First-principles data

With RPBE, we obtain for V2Al5Ge5 (Cmcm) a nitrogen adsorption energy calculated with the RPBE functional of -0.56 eV.
With RPBE, we obtain for the (0 0 1) surface of ScCo$_2$NiB (P4/mmm, #123) a nitrogen adsorption energy calculated with the RPBE functional of -1.24 eV.